tetragonal HfSiO₄ (101) grown on tetragonal Ga₂AsP (112) [zincblende (110)] / r2SCAN+rVV10 with HSE06 band edges / ΔEv (HfSiO₄ relative to Ga₂AsP) -2.42 eV / ΔEc (HfSiO₄ relative to Ga₂AsP) 3.11 eV
tetragonal ZnF₂ (100) grown on TiO₂ (101) [I4₁/amd] / r2SCAN+rVV10 with HSE06 band edges / ΔEv (ZnF₂ relative to TiO₂) -1.58 eV / ΔEc (ZnF₂ relative to TiO₂) 0.985 eV
rhombohedral Ga₂O₃ (011̄2) grown on tetragonal BaSe₃ (001), fit 2 / r2SCAN+rVV10 with HSE06 band edges / ΔEv (Ga₂O₃ relative to BaSe₃) -2.05 eV / ΔEc (Ga₂O₃ relative to BaSe₃) 0.727 eV
tetragonal OsAl₂ (101) grown on hexagonal WSe₂ (0001) / r2SCAN+rVV10 with HSE06 band edges / ΔEv (OsAl₂ relative to WSe₂) 0.855 eV / ΔEc (OsAl₂ relative to WSe₂) 0.474 eV
P-1 Mg2V2O7(010) on Fd-3m C(100) / r2SCAN+rVV10 with HSE06 band edges / ΔEv (Mg₂V₂O₇ relative to C) -2.74 eV / ΔEc (Mg₂V₂O₇ relative to C) -3.82 eV
Fd-3m C(110) on Pnma Sr3SiO(100) / r2SCAN+rVV10 with HSE06 band edges / ΔEv (C relative to Sr₃SiO) -1.53 eV / ΔEc (C relative to Sr₃SiO) 3.09 eV
tetragonal InGaSb₂ (100) [zincblende (110)] grown on cubic GaSb (110) / r2SCAN+rVV10 with dielectric-dependent hybrid r2SCAN band edges (remark: not checked against measurements) / ΔEv (InGaSb₂ relative to GaSb) 0.12 eV / ΔEc (InGaSb₂ relative to GaSb) -0.40 eV
hexagonal K₃As (0001) grown on tetragonal CuInS₂ (103) / r2SCAN+rVV10 with HSE06 band edges / ΔEv (K₃As relative to CuInS₂) 0.424 eV / ΔEc (K₃As relative to CuInS₂) -0.0358 eV